First-principles data

crystal & space group & functional & result \\
\hline
N$_2$H$_{10}$In$_2$B$_2$P$_4$O$_{18}$ & #2 & r²SCAN & cell volume 374.3 Å³; number of formula units Z 1 \\
GdW3(N3)24 & P3 & r²SCAN+rVV10 & unit cell volume (76 atoms) 1119 Å³ \\
ferroelectric lithium tantalate & #161 & GGA-PBE & conventional cell volume (hexagonal axes) 324.7 Å³; number of atoms in the cell 30 \\
barium disulfide & #140 & GGA-PBEsol & cell volume (Z = 4) 317.6 Å³ \\
Al$_2$In$_5$P$_5$Sb$_2$ & #160 & r²SCAN & cell volume (hexagonal axes, Z = 3) 1120 Å³; volume per atom 26.66 Å³ \\
PdO$_2$F$_2$ & #2 & rVV10 & unit cell volume 129.8 Å³; number of formula units Z 2 \\
YLaTe & #139 & GGA-PBE & unit-cell volume 365.6 Å³; number of formula units Z 4 \\
NaNbO3 & R3c & r²SCAN & unit-cell volume (hexagonal axes) 358.8 Å³; number of formula units Z 6 \\